DFT results

r²SCAN+U gives CsCrO2 (C2/m) a volume of 22.9 Å³/atom.

PBEsol gives HfO2: polar orthorhombic HfO2 with 1 C and 1 La added, and 1 Hf and 2 O removed, in charge state +1, structure 6b44ff an energy from the start of -0.75 eV.